| Formula | Space group | System | Functional | Remark | Result |
|---|---|---|---|---|---|
| Y-Co compound Y3Co | Pnma | (001) surface plane, outermost layer Co, subsurface Y | r2SCAN meta-GGA | - | electron work function 3.27 eV |
| Zn2Cd4SeTe5 | P3m1 | +3% biaxial strain parallel to (0001) | r2SCAN meta-GGA | without LO-TO splitting | top zone-centre optical mode 214 cm-1 |
| Ba2Ge2Te5 | Pna21 | vacant Ba site, Wyckoff position 4a (0.18, 0.06, 0.48) | r²SCAN+rVV10 with HSE06 band edges | further charges may be stable | emission bandwidth at 300 K for electron capture by a center of charge -1 0.30 eV |
| praseodymium actinium sulfide (PrAcS3) | Pnma | - | HSE06 hybrid DFT | 4f levels left out | theoretical Eg^dir 1.87 eV; theoretical band gap in the presence of spin-orbit coupling 1.81 eV; theoretical minimum direct band gap with spin-orbit coupling 1.81 eV |
| Sc6GeSb2Se3 | C2/m | - | r2SCAN meta-GGA | - | theoretical VBM–CBM gap 0.00 eV |
| gallium molybdenum oxide (GaMoO4) | I41md | - | r²SCAN+U | - | shear modulus G 105 GPa; tensile modulus 271 GPa; lateral contraction ratio ν 0.30; mass per unit volume 5.99 g/cc; B 221 GPa; universal elastic anisotropy index 0.61 |
| scandium selenide (Sc2Se) | P-3m1 | - | HSE06 hybrid DFT | - | highest Sc on-site moment magnitude within atom-centered spheres 0.33 μ_B |
| Cs2NaLuF6 | Fm-3m | - | r2SCAN meta-GGA | - | volume 18.0 Å³ per atom |
| Sr-Ca-Zn compound Sr5CaZn6 | Cmmm | - | r2SCAN meta-GGA | - | plasma frequency 4.24 eV; rms band velocity at the Fermi level 5.40 ×10⁵ m/s; ρ0 × λ 16.6 ×10⁻¹⁶ Ω m²; plasma frequency along the direction where it is lowest 3.93 eV; maximum Drude plasma frequency 4.49 eV; electrical resistivity times electron mean free path (ρ·λ) for transport along the best axis 15.8 ×10⁻¹⁶ Ω m² |
| wurtz-kesterite CZSiS | - | -1% uniaxial deformation along [100] | r2SCAN meta-GGA | - | static dielectric constant κ 8.7 |
| Y-Zr-Cu-Ga compound YZrCu2Ga2 | P-6m2 | - | r2SCAN meta-GGA | - | unscreened free-electron (Drude) plasma energy 3.31 eV; minimum unscreened plasma energy over polarizations 2.72 eV; lowest bulk plasmon energy 13.80 eV; percentage of solar radiation absorbed by an opaque slab 47 %; daylight transmission at 10 nm thickness 33 %; spectral width of the indefinite-permittivity range 0.00 eV |
| Sc-Co-Pd compound Sc8CoPd2 | C2/m | - | r²SCAN + SOC | - | orbital magnetic moment of cobalt with spins along the b axis 0.041 μ_B |
| cesium potassium telluride (Cs2KTe3) | Cmcm | - | r²SCAN+rVV10 | - | reflectance (λ = 450 nm) 15 %; reflectance (λ = 550 nm) 33 %; reflectance (λ = 633 nm) 38 %; reflectance (λ = 650 nm) 39 % |
| La-Al compound LaAl | Pm-3m | - | DFT-LDA | without LO-TO splitting | top zone-centre optical mode 201 cm-1 |
| strontium gold germanide (Sr2Au3Ge) | R-3m | - | vdW-DF-cx | without LO-TO splitting | top zone-centre optical mode 168 cm-1 |
| Heusler AgAuZn2 | - | - | r2SCAN meta-GGA | metallic, and in good metals electrons carry most of the heat | κel at 300 K from the Wiedemann–Franz relation 110 W m-1 K-1; bulk-to-shear modulus ratio 4.66; longitudinal sound velocity 3.70 km s⁻¹; transverse sound velocity 1.51 km s⁻¹; mean acoustic wave velocity 1.71 km s⁻¹; ΘD 204 K; minimum lattice thermal conductivity κ_min 0.60 W m-1 K-1 |